At the r²SCAN level, SmMg2H7 in P41212 (at 300 K) shows a lattice thermal conductivity κL in the a direction of 2.0 W/m-K, a b-axis lattice thermal conductivity of 2.0 W/m-K and a LTC along the c-axis of 2.3 W/m-K.